Computed values

formula & symmetry & functional & remark & result \\
\hline
orthorhombic MnFeP & Pnma & GGA-PBE & - & unit cell volume 134.6 Å³; number of atoms in the cell 12 \\
Ba2AgPO6 & I4/m & GGA-PBEsol & - & cell volume 255.7 Å³; number of atoms in the cell 20 \\
V4Cr3Fe & C2 & r²SCAN & - & unit-cell volume 191.7 Å³; number of atoms in the cell 16; volume per atom 11.98 Å³ \\
Tl2Pu2Cl7 & Cmmm & r2SCAN+U & - & unit-cell volume 678.9 Å³; number of atoms in the cell 22 \\
CsNa2NiF5 & P4/mbm & PBE+U & - & unit cell volume 290.9 Å³; number of formula units Z 2 \\
Y2MnNi3P4 & P-4m2 & r²SCAN & - & unit cell volume (Z = 1) 146.8 Å³ \\
iron trigallide & P42/mnm & r²SCAN & - & cell volume V 248.5 Å³; number of formula units Z 4 \\
C40 NbSi2 & P6422 & WC & - & volume of the conventional unit cell (Z = 3) 130.2 Å³; volume per atom 14.47 Å³ \\
Fe2Ga2Te5 & P-3m1 & r2SCAN+rVV10 & not the ground state & unit cell volume 246.1 Å³; number of atoms in the cell 9 \\
InLa2 & Cmcm & PET-MAD-S 1.6 (machine-learned potential) & doubtful: it relaxed to a cell whose proportions differ from the given one's by over 8% & volume of the conventional unit cell (Z = 4) 384.4 Å³; volume per atom 32.04 Å³ \\
fcc titanium & - & r²SCAN & - & volume of the conventional unit cell (4 atoms) 69.40 Å³ \\
InAs4Al2N7 & R3m & GGA-PBEsol & - & conventional cell volume (hexagonal axes) 607.9 Å³; number of atoms in the cell 42 \\